SnBiKBr6 (P42nm, #102) | r2SCAN+rVV10 | theoretical VBM–CBM gap 2.37 eV
Mn2BaSb2 (I4/mmm, #139) | BEEF-vdW (remark: in its own antiferromagnetic order) | total magnetic moment per atom 0.00 μ_B/atom
InCdBr3 (Pnma, #62) | r2SCAN+rVV10 | ω_max 173 cm^-1 | highest zone-center longitudinal optical phonon frequency 173 cm^-1 | phonon band center 85 cm^-1 | TD derived from the average phonon frequency 162 K | largest gap in the vibrational density of states (VDOS) 0 cm^-1 | vibrational zero-point energy 15.7 meV atom⁻¹
C12H17FN2O3 (P-1, #2) | r2SCAN+rVV10 | C24 -2.0 GPa | C25 4.7 GPa | C26 -4.1 GPa | C34 -2.4 GPa | C35 3.5 GPa | C36 0.6 GPa
Bi2Ba3O6 (I4/mmm, #139) | HSE06+SOC | S_undoped(600 K) 380 uV/K | S_undoped(900 K) 271 uV/K
Pd4Mg2Sc3 (P-3m1, #164) | r²SCAN | Sc 3d projected DOS at the Fermi level (states/eV per Sc atom) 1.29 | Pd 4d projected DOS at the Fermi level (states/eV per Pd atom) 0.20
La4MoSbSe2 (P2/m) | GGA-PBEsol | avg. NN distance at the Mo site (6 neighbors) 2.981 angstrom
Al2Zn2Sm (I4/mmm, #139) | r²SCAN | Vzz(Zn) -0.37 ×10²¹ V/m² | asymmetry parameter of the electric field gradient at Zn 0.00 | absolute value of the nuclear quadrupole coupling constant of zinc 1.08 MHz | highest Zn NQR frequency 0.324 MHz | Vzz(Al) -1.51 ×10²¹ V/m² | asymmetry parameter of the electric field gradient at Al 0.00
chloropyromorphite (lead chloride phosphate) | revPBE | lattice parameter a 10.379 angstrom | unit cell dimension c 7.478 angstrom [measured: a = 9.97, c = 7.32 Å (apatite)]
Y5Ir3 (P63/mcm), Ni substituting for Ir, 1 in 12 | HSE | average DOS within approximately ±0.4 eV of the Fermi level 0.605 states/eV per atom
Au3Cu3Mn (P63/m, #176) | r²SCAN | closest Cu–Au contact distance 2.61 angstrom | closest Mn–Au contact distance 2.65 angstrom
Ti2ICl5 (Amm2) | r2SCAN+U+rVV10 | max. atomic-sphere spin moment ms 0.75 Bohr magnetons | splitting between spin-up and spin-down bands averaged over the top 1 eV of filled states 0.009 eV | mean spin splitting ⟨ΔEs⟩ of the empty bands (lowest 1 eV) 0.007 eV | min E(other magnetic orders) − min E(altermagnetic orders) -0.2 meV per magnetic atom
AlGa4As3N2 (C2, #5), 4 GPa | GLLB-SC | theoretical VBM–CBM gap 1.20 eV
PdCaTeO6 (P-31c, #163), temperature: 300 K | r²SCAN | phonon frequency below which 50% of the heat is carried 91 cm^-1 | phonon frequency below which 90% of the heat is carried 172 cm^-1
U3SrK4O12 (Im-3m, #229) | r2SCAN shifted to the HSE06 gap | E_onset (direct absorption, α = 10/μm) 4.37 eV | 589 nm absorption coefficient due to k-conserving transitions 0.00 per μm | ideal solar cell efficiency for a 0.5 μm thick absorber with direct absorption only 0.0 %
La2RhAl (Amm2) | r²SCAN | ε2^inter(0.5 eV) 86 | ε2^inter(0.75 eV) 70 | ε2^inter(1 eV) 44 | ε2^inter(1.25 eV) 39 | ε2^inter(1.5 eV) 28 | ε2^inter(2 eV) 21
chalcopyrite cadmium tin diphosphide(001) slab | r²SCAN | surface energy 0.72 J m⁻²
Bi2Pt7YP2 (I4/mmm, #139) | r²SCAN | real dielectric function ε1(633 nm) -2.1 | imaginary part of the relative permittivity at 633 nm 26
CeLa3Na4S8 (R-3m, #166) | r2SCAN+rVV10 | closest Ce–S contact distance 2.87 angstrom | closest La–S contact distance 2.89 angstrom | closest Na–S contact distance 2.96 angstrom
RuNb15 (Pm-3m, #221) | r²SCAN | free-carrier plasma frequency 7.1 eV | rms Fermi velocity √⟨v_F²⟩ 0.53 ×10⁶ m/s | sum of the spin-up and spin-down DOS at the Fermi energy 1.18 per eV per atom | electron–phonon mass-enhancement parameter λ 1.03 | transport electron-phonon coupling constant 1.01 | λtr-weighted median phonon energy 18 meV
Ga5FeNi4 (P4/mmm, #123) | r²SCAN (remark: doubtful: the result may have an error that comes from the set-up or the analysis) | average distance from the Ni site to the atoms in its nearest-neighbour shell 2.597 angstrom
MgCl2(0001) (P-3m1)/GeSb2Te4(0001) (R-3m) interface, fit 2 | r2SCAN+rVV10 | ideal work of separation (W_sep) 0.172 J m⁻² | d_min (film–substrate) 3.66 angstrom | dipole potential step across the interface -0.0332 eV
V6PbO11 (C2/m, #12) | HSE | maximum absolute local magnetic moment on V (atomic-sphere integration) 1.50 Bohr magnetons
In8Ir2La9 (Cmmm, #65) | r²SCAN | crystal density 7.55 g cm⁻³ | E_hull (compound itself excluded from the hull) 42 meV atom⁻¹ | cohesive energy Ec 4.30 eV atom⁻¹ | Fermi-level density of states 0.79 per eV per atom
C2H8NNaO6P2 (P-1, #2), Cl dopant on an O site, on the 2i (0.24, 0.47, 0.63) site | r2SCAN+rVV10 with HSE06 band edges | (+1/-1) level relative to the valence band maximum 4.42 eV | (+1/-1) level's depth below the conduction band minimum 2.81 eV
SrMnPF (P4/nmm) | r²SCAN | formation energy relative to the convex hull 0.0 meV atom⁻¹ | cohesive energy Ec 4.58 eV atom⁻¹ | crystal density 4.37 g cm⁻³
stannic selenide, two-dimensional crystal | r²SCAN | lattice parameter a 3.835 angstrom | thickness between the outermost atoms 3.147 angstrom
AlLiK2H6(0001) slab (R-3m, #166), terminated by a half-occupied layer of Li, with K beneath, from the bulk band edges | r²SCAN | surface electron affinity χ 0.29 eV
Sn4RhFe (I422, #97) | r²SCAN | E_form -0.07 eV atom⁻¹
germanium, S–O defect pair (S(Ge)–O(i)) | HSE | binding energy of the complex for Fermi level at the valence band maximum (> 0 is attractive) 0.42 eV | binding energy of the complex for Fermi level in the middle of the gap (> 0 is attractive) 0.44 eV | binding energy of the complex for Fermi level at the conduction band minimum (> 0 is attractive) 0.46 eV | binding energy of the complex for neutral defects (> 0 is attractive) 0.46 eV
Pd4Nb5Si4 (I4/m, #87) | r²SCAN | average interband ε₂ between 800 and 2500 nm 44
La5As4Se (I4/mmm, #139) | r2SCAN+rVV10 | shear elastic modulus 43.7 GPa | Young modulus 109 GPa | Poisson's ratio (μ) 0.25 | crystal density 6.11 g cm⁻³ | hydrostatic bulk modulus 73.1 GPa | universal anisotropy index (5G_V/GR + KV/KR − 6) 1.0